[DFT-PBE] Bi2AlFeO6 [Amm2] (remark: another spin order may be lower): total magnetic moment = 5.0 μB per formula unit
[DFT-r2SCAN] Zn2Ti3O8 [P63mc]: total magnetic moment = 0.00 μB per formula unit
[DFT-r2SCAN] RbHgPd2F8 [P-1]: total magnetic moment = 1.00 μB per formula unit
[r2SCAN+rVV10] Zr3N2I4 [P3m1]: total magnetic moment = 0.00 μB per formula unit
[PBE+U] MnHfO3 [Pnma]: total magnetic moment = 0.00 μB per formula unit
[DFT-r2SCAN] PdPuOTe2 [P4/nmm]: total magnetic moment = 4.51 μB per formula unit
[DFT-r2SCAN] PbClF [F-43m]: total magnetic moment = 0.00 μB per formula unit
[r2SCAN+U] Rb3Ag2UCl9 [C2/m]: total magnetic moment = 2.00 μB per formula unit
[DFT-r2SCAN] Mg2VO4 [P21/m] (remark: the magnetic order is undecided): total magnetic moment = 1.00 μB per formula unit
[DFT-PBEsol] Heusler Mn2VAl (remark: doubtful): total magnetic moment = 1.98 μB per formula unit
[DFT-PBE] L12 Pt3Ga: total magnetic moment = 0.00 μB per formula unit
[r2SCAN+rVV10] MgI2 [Cmce]: total magnetic moment = 0.00 μB per formula unit
[r2SCAN+D4] BiTeSe [C2/m]: total magnetic moment = 0.00 μB per formula unit
[DFT-r2SCAN] Pt2O2F3 [C2/c]: total magnetic moment = 0.00 μB per formula unit
[optB86b-vdW] Ca2CuO2Cl [R-3m]: total magnetic moment = 0.00 μB per formula unit
[DFT-PBEsol] HfVN2 [R3m] (remark: another spin order may be lower): total magnetic moment = 1.14 μB per formula unit
[DFT-r2SCAN] LaCuS3 [P21]: total magnetic moment = 0.00 μB per formula unit
[PBEsol+SOC] FeNi2Al4 [I4/mmm] (remark: another spin order may be lower): total magnetic moment = 0.99 μB per formula unit
[DFT-PBE] NiTeSe [P3m1]: total magnetic moment = 0.00 μB per formula unit
[DFT-r2SCAN] Nb2VSn [Ama2]: total magnetic moment = 0.00 μB per formula unit
[DFT-r2SCAN] ScZr4Se8 [R-3m]: total magnetic moment = 0.00 μB per formula unit
[r2SCAN+rVV10] CoIn7As8S32 [I-4] (remark: the magnetic order is undecided): total magnetic moment = 4.00 μB per formula unit
[DFT-r2SCAN] Ga4SeS3 [R3m]: total magnetic moment = 0.00 μB per formula unit
[DFT-PBE] SrNi2Bi2 [P21/m]: total magnetic moment = 0.00 μB per formula unit
[DFT-HSE06] CoNi4Ru2Al4 [P3m1] (remark: another spin order may be lower): total magnetic moment = 5.25 μB per formula unit
[DFT-r2SCAN] Ta5Mn4Ru [P4/mmm]: total magnetic moment = 0.00 μB per formula unit
[DFT-PBE] U2ZrB4H2 [R-3m]: total magnetic moment = 0.00 μB per formula unit
[r2SCAN+rVV10] ZrO(C2O4) [Cccm]: total magnetic moment = 0.00 μB per formula unit
[DFT-PBEsol] As2CoNiO6 [P4mm] (remark: another spin order may be lower): total magnetic moment = 1.28 μB per formula unit
[r2SCAN+rVV10] YRu2Si2 [I4/mmm]: total magnetic moment = 0.00 μB per formula unit
[DFT-r2SCAN] NaZn4As3 [P-3m1]: total magnetic moment = 0.00 μB per formula unit
[r2SCAN+U] ZnMnRuO6 [P42nm]: total magnetic moment = 0.00 μB per formula unit